Calculated properties

formula & symmetry & method & result \\
\hline
trigonal Hg₈CrP₁₅ & P3m1 & r2SCAN & cell volume 543.6 Å³; number of atoms in the cell 24; volume per atom 22.65 Å³ \\
pilsenite (Bi₄Te₃) & - & PBE & cell volume V (hexagonal axes, Z = 3) 755.8 Å³ \\
BeP2 & I41/amd & r2SCAN & volume of the unit cell 188.0 Å³; number of atoms in the cell 12 \\
rhombohedral SnIn₅ & R32 & r2SCAN & unit cell volume (hexagonal axes, 18 atoms) 479.5 Å³; volume per atom 26.64 Å³ \\
As2Se5 & Fdd2 & r²SCAN+rVV10 & unit cell volume 1714 Å³; number of formula units Z 8 \\
orthorhombic MoW & Cmme & PBEsol & unit cell volume (8 atoms) 124.1 Å³; volume per atom 15.52 Å³ \\
trigonal In₂AsSb & P3m1 & PBEsol & cell volume 377.1 Å³; number of formula units Z 3; volume per atom 31.42 Å³ \\
hexagonal Ta₃ScS₆ & P6₃22 & r2SCAN & unit cell volume (Z = 2) 375.2 Å³ \\
orthorhombic HfRb₂As₂ & Ibam & PBE & unit cell volume (20 atoms) 746.2 Å³ \\
MnFe2Co & P-6m2 & MEAM (force field) & cell volume V (4 atoms) 46.90 Å³; volume per atom 11.73 Å³ \\
CuCr2O7 & C2/c & r²SCAN+U & unit cell volume 613.2 Å³; number of atoms in the cell 40 \\
TaTiNb5Pd & Immm & PBEsol & unit cell volume (Z = 2) 269.7 Å³ \\
cubic Sn₂Ni₂₀GeB₆ & Fm-3m & r2SCAN & unit cell volume (116 atoms) 1165 Å³ \\
trigonal Cd₆SSe₄Te & P3m1 & Stillinger-Weber (force field) & conventional cell volume (Z = 1) 337.7 Å³; volume per atom 28.15 Å³ \\
rhombohedral BiCsF₄ & R-3m & PBEsol & volume of the unit cell (hexagonal axes, Z = 3) 351.3 Å³; volume per atom 19.52 Å³ \\
rhombohedral AcLaTe₂ & R-3m & r²SCAN+rVV10 & unit cell volume (hexagonal axes, 12 atoms) 426.0 Å³; volume per atom 35.50 Å³ \\